AgAuO2 (P2_1/c, no. 14); r2SCAN; effective mass of holes in the b direction 0.77 m₀; hole effective mass mh* at 14° to the [101] axis 0.98 m₀; hole effective mass mh* at 12° to the [10−1] axis 3.8 m₀
Br6NaRbTe (P312, no. 149); r2SCAN+rVV10; effective mass of holes in the a–b plane 24 m₀; hole effective mass along the c axis 6.8 m₀
ABW-type LiZnPO4·H2O; r2SCAN; effective mass of holes in the b direction 7.3 m₀; mh* along a 11 m₀; hole effective mass along the c axis 14 m₀
Br9Mn2PbRb3 (P-3m1, no. 164); r2SCAN+U+rVV10; effective mass of holes in the a–b plane 1.1 m₀; hole effective mass along the c axis 6.7 m₀
Rb2KYBr6 (P21/c); r2SCAN+rVV10; hole mass 4° off the ab-plane normal 11 m₀; effective mass of holes in the b direction 22 m₀; m* of holes at 4° from the a-axis 28 m₀
Ba2Br8Ce (C2/m, no. 12); r2SCAN+rVV10; effective mass of holes in the b direction 0.44 m₀; hole effective mass along the c axis 2.2 m₀
Cl4K2Sr (Pbam, no. 55); r2SCAN+rVV10; effective mass of holes in the b direction 3.5 m₀; hole effective mass along the c axis 3.8 m₀; mh* along a 5.7 m₀
In4Se7Sn (Pmn2_1, no. 31); r2SCAN+rVV10; hole effective mass along the c axis 1.3 m₀; mh* along a 1.4 m₀; effective mass of holes in the b direction 16 m₀
Ba2LaMoO6 (C2/m, no. 12); r2SCAN+U; hole effective mass mh* at 9° to the [10−1] axis 4.3 m₀; effective mass of holes in the b direction 4.5 m₀; hole effective mass mh* at 25° to the [101] axis 16 m₀
YAlTiO5 (Pbam); r2SCAN; effective mass of holes in the b direction 5.0 m₀; hole effective mass along the c axis 7.5 m₀; mh* along a 29 m₀
C16H20Mo6N6NiO22 (P-1); r2SCAN+rVV10; effective mass of holes in the b direction 3.4 m₀
La2NaPaS6 (R3, no. 146); r2SCAN+rVV10; effective mass of holes in the a–b plane 5.5 m₀; hole effective mass along the c axis 6.1 m₀
BiO8S2Tl (R-3, no. 148); r2SCAN; effective mass of holes in the a–b plane 1.9 m₀; hole effective mass along the c axis 1.3 m₀
As2BaGe2 (P4_2mc, no. 105); r2SCAN+rVV10; effective mass of holes in the a–b plane 0.30 m₀; hole effective mass along the c axis 0.31 m₀
K2HgUCl6 (R3); r2SCAN+U; effective mass of holes in the a–b plane 7.2 m₀; hole effective mass along the c axis 5.6 m₀
Cl2Fe2I6In (P1, no. 1); r2SCAN+U+rVV10; m* of holes at 11° from the a-axis 0.72 m₀; hole effective mass at 11° from the normal to the ac plane 1.7 m₀; hole mass 2° off the ab-plane normal 24 m₀